First-principles data

Task: estimate the DFT-r2SCAN result for tetragonal VFe3Ni12 (space group #123).
Answer: dNN(Fe–Ni) 2.47 angstrom, nearest-neighbour Ni–Ni distance 2.48 angstrom and dNN(V–Ni) 2.48 angstrom

Q: What does DFT-r2SCAN give for rhombohedral Ni3Mn3S8 (space group #166)?
A: The dNN(Ni–S) is 2.18 angstrom and the dNN(Mn–S) is 2.37 angstrom.

Task: estimate the DFT-r2SCAN result for tetragonal W2AlB2 (space group #127).
Answer: nearest-neighbour B–B distance 1.88 angstrom, dNN(W–B) 2.34 angstrom and dNN(Al–B) 2.36 angstrom

Task: estimate the DFT-r2SCAN result for HoB6 (space group Pm-3m).
Answer: nearest-neighbour B–B distance 1.62 angstrom and dNN(Ho–B) 2.99 angstrom

Q: What does DFT-r2SCAN give for tetragonal Cu5ZnGa2 (space group #139)?
A: The nearest-neighbour Cu–Cu distance is 2.56 angstrom, the dNN(Cu–Ga) is 2.56 angstrom and the dNN(Cu–Zn) is 2.56 angstrom.

Task: estimate the DFT-r2SCAN result for tetragonal Ti6FeZn (space group #139).
Answer: dNN(Ti–Fe) 2.66 angstrom, dNN(Ti–Zn) 2.66 angstrom and nearest-neighbour Ti–Ti distance 2.85 angstrom

Task: estimate the DFT-r2SCAN result for CuAsP (space group P21/c).
Answer: nearest-neighbour P–P distance 2.21 angstrom, dNN(Cu–P) 2.23 angstrom and dNN(As–P) 2.33 angstrom

Q: What does r²SCAN+rVV10 give for monoclinic C14H8N6O2 (space group #14)?
A: The dNN(C–H) is 1.08 angstrom, the dNN(C–N) is 1.32 angstrom and the dNN(C–O) is 1.36 angstrom.

Task: estimate the r²SCAN+rVV10 result for SrSe (space group P63/mmc).
Answer: dNN(Sr–Se) 3.14 angstrom

Q: What does DFT-r2SCAN give for monoclinic Ca2AgSn2 (space group #12)?
A: The dNN(Ag–Sn) is 2.76 angstrom and the dNN(Ca–Sn) is 3.28 angstrom.

Q: What does r²SCAN+rVV10 give for monoclinic CsRbGeSe2S (space group #12)?
A: The dNN(Ge–Se) is 2.29 angstrom, the dNN(Ge–S) is 2.31 angstrom, the dNN(Rb–Se) is 3.37 angstrom and the dNN(Cs–Se) is 3.60 angstrom.

Task: estimate the r²SCAN+rVV10 result for InSnTe (space group R-3m).
Answer: nearest-neighbour Sn–Sn distance 2.77 angstrom, dNN(In–Sn) 2.79 angstrom and dNN(In–Te) 2.88 angstrom

Q: What does DFT-r2SCAN give for BaPdAl (space group Pbcm)?
A: The dNN(Pd–Al) is 2.60 angstrom and the dNN(Ba–Pd) is 3.20 angstrom.

Task: estimate the DFT-r2SCAN result for orthorhombic ZrNb2Sn (space group #63).
Answer: nearest-neighbour Nb–Nb distance 2.83 angstrom, dNN(Nb–Sn) 2.88 angstrom and dNN(Zr–Sn) 2.92 angstrom

Q: What does DFT-r2SCAN give for trigonal Cu2MgO4 (space group #156)?
A: The dNN(Cu–O) is 1.90 angstrom and the dNN(Mg–O) is 1.93 angstrom.

Q: What does DFT-r2SCAN give for hexagonal BaCuP (space group #194)?
A: The dNN(Cu–P) is 2.42 angstrom and the dNN(Ba–Cu) is 3.34 angstrom.

Task: estimate the DFT-r2SCAN result for SrSiF (space group R-3m).
Answer: nearest-neighbour Si–Si distance 2.46 angstrom and dNN(Sr–F) 2.48 angstrom

Q: What does r²SCAN+rVV10 give for triclinic C20H14I2N4O2 (space group #2)?
A: The dNN(H–N) is 1.02 angstrom, the dNN(C–H) is 1.08 angstrom, the nearest-neighbour C–C distance is 1.23 angstrom, the dNN(C–O) is 1.24 angstrom, the dNN(C–N) is 1.33 angstrom and the dNN(C–I) is 1.99 angstrom.

Q: What does r²SCAN+rVV10 give for triclinic C2H8N4O6Zn (space group #2)?
A: The dNN(O–H) is 0.97 angstrom, the dNN(C–O) is 1.26 angstrom, the nearest-neighbour N–N distance is 1.32 angstrom, the dNN(C–N) is 1.33 angstrom and the dNN(Zn–O) is 2.04 angstrom.

Q: What does DFT-r2SCAN give for monoclinic TlCoPuS3 (space group #11)?
A: The dNN(Co–S) is 2.28 angstrom, the dNN(Pu–S) is 2.72 angstrom and the dNN(Tl–S) is 3.19 angstrom.

Q: What does DFT-r2SCAN give for monoclinic Ni5Pd12Pt (space group #12)?
A: The nearest-neighbour Pd–Pd distance is 2.64 angstrom, the dNN(Ni–Pd) is 2.65 angstrom and the dNN(Pd–Pt) is 2.69 angstrom.

Q: What does DFT-r2SCAN give for cubic Mg3Pd2Ga (space group #227)?
A: The dNN(Pd–Ga) is 2.60 angstrom and the dNN(Mg–Pd) is 2.73 angstrom.

Q: What does DFT-r2SCAN give for SrMg4Ir (space group Pmma)?
A: The dNN(Mg–Ir) is 2.64 angstrom and the dNN(Sr–Ir) is 3.13 angstrom.

Q: What does DFT-r2SCAN give for tetragonal Li2PuAsN (space group #140)?
A: The dNN(Li–N) is 2.20 angstrom, the dNN(Pu–N) is 2.20 angstrom and the dNN(Li–As) is 2.65 angstrom.